DFT results

Task: estimate the phonons at Γ and the response to a field (r2SCAN) result for SrNb2Se4 (space group #57) (temperature: 600, bands: hse06, carriers: holes, doping: 19).
Answer: DC dielectric constant specified in the AMSET settings 14.0 and effective polar phonon energy 19 meV